Simulation summary

[r2SCAN+U] triclinic Mo6Fe6LaSr11O36 (P1, No. 1), He at an interstitial site (He_i): binding energy of one added He atom = -1.52 eV, volume that one added He atom takes up = 4.2 Å³, change of the cell's net moment with one He atom added = 0.00 μB